Calculated properties

Compound  Symmetry  System  Theory  Remark  Result  measured
RbNaZrO3  C2/c  -  r2SCAN shifted to the HSE06 gap  -  direct absorption edge (α = 1 μm⁻¹) 5.88 eV; calculated E_onset − E_g 0.53 eV; direct absorption edge (α = 10 μm⁻¹) 6.20 eV; 589 nm absorption coefficient due to k-conserving transitions 0.00 per μm; maximum theoretical PV efficiency for a 0.5-micrometer-thick absorber (direct absorption only) 0.0 %  -
CoPd  R-3m  (10-11) surface, 9.1 Å film  MACE-MPA-0 (machine-learned potential)  -  surface energy per unit area 1.52 J m⁻²  -
non-crystalline AlO (atomic ratio Al:O = 40:60)  -  Zn_Al, average over sites  HSE06  this method missed its lab check; a learned potential made the glass; only 2 of 6 sites gave a value  vertical defect level above E_v, charge state -1 to 0 0.06 eV; vertical CTL (-1 → 0) depth from the CBM 5.35 eV  -
Mg4Au2In5  P2/m  -  r2SCAN  -  formation energy from the elements -0.29 eV atom⁻¹  -
monoclinic Ga2O3  -  -  r2SCAN+D3  -  length of lattice vector a 12.212 angstrom; b lattice parameter 3.032 angstrom; length of lattice vector c 5.796 angstrom; angle between the a and c axes 103.80 deg  a = 4.982, c = 13.433 Å (298 K, on the paper's own axes)
InSb2Se  #11  -  HSE06  -  calculated band gap including spin-orbit coupling 0.00 eV  -
Cu2TlCs3Br8  #164  -  r2SCAN+rVV10 shifted to the HSE06 gap  -  calculated E_onset − E_g 0.13 eV; direct absorption edge (α = 10 μm⁻¹) 0.70 eV; 589 nm absorption coefficient due to k-conserving transitions 15 per μm; maximum theoretical PV efficiency for a 0.5-micrometer-thick absorber (direct absorption only) 11.5 %  -
SrNi2B2N  I4/mmm  -  r2SCAN  -  G 75.3 GPa; Young's modulus E 195 GPa; transverse contraction ratio 0.29; mass per unit volume 5.94 g/cm^3; bulk modulus (K) 157 GPa; elastic anisotropy (universal index) 0.85  -
HfTi2NbN4  P2/m  -  r2SCAN  -  first-neighbor distance r(Ti–N) 2.13 angstrom; first-neighbor distance r(Hf–N) 2.21 angstrom; first-neighbor distance r(Nb–N) 2.23 angstrom  -
Rb3Pr3P4S16  P-1  -  r2SCAN+rVV10 shifted to the HSE06 gap  -  refractive index for 589 nm light polarised at an angle of 42° to the b-axis 2.19; refractive index at 35° from [001] at a wavelength of 589 nm 2.27; refractive index at 589 nm for light polarized at 5° to a 2.28  -
MgBi2Te4  R-3m  -  HSE06+D3(BJ)  -  lowest Γ-point phonon frequency excluding acoustic modes (imaginary reported as negative) 33.67 1/cm  -
double perovskite WMgCa2O6  -  -  r2SCAN  -  G 86.9 GPa; Young's modulus E 219 GPa; transverse contraction ratio 0.26; mass per unit volume 5.52 g/cm^3; bulk modulus (K) 150 GPa; elastic anisotropy (universal index) 0.07  -
yttrium oxybromide/WTeS heterobilayer  -  -  r2SCAN+rVV10 with HSE06 band edges  -  conduction band offset E_c(YOBr) − E_c(WTeS) 2.25 eV  -
GeBi2S4  #119  -  PBEsol  without LO-TO splitting  top zone-centre optical mode 218 1/cm  -
LaB2C  #166  -  r2SCAN  -  second-order elastic constant C11 327 GPa; second-order elastic constant C12 56.1 GPa; second-order elastic constant C13 67.5 GPa; second-order elastic constant C33 247 GPa; second-order elastic constant C44 79.6 GPa; second-order elastic constant C14 0.2 GPa  -
LaPd4In8  I4/mmm  -  r2SCAN  -  mean atoms-in-molecules (AIM) basin volume for La 23.7 Å^3; mean atoms-in-molecules (AIM) basin volume for Pd 19.8 Å^3; mean atoms-in-molecules (AIM) basin volume for In 20.8 Å^3  -